First-principles data

Within r²SCAN, Re4Si2Th (Pnnm) is found to have a states at the Fermi level of 0.38 per eV per atom. GaPt5Si (P4/mmm) was studied in r²SCAN, where its bulk modulus equals 233 GPa. Ge2Pd2Yb (I4/mmm) was studied in r²SCAN, where its unscreened plasma energy of free electrons equals 4.60 eV, its least unscreened plasma energy over polarisations equals 4.54 eV, its lowest plasmon equals 14.84 eV, its plasmonic quality −ε1/ε2 at 633 nm equals 0.65, its sunlight absorbed by an opaque piece equals 38 % and its daylight through a 10 nm film equals 47 %. AsCl6K2Rb (R3) was studied in r2SCAN+rVV10, where its distance to the next valence band equals 0.85 eV.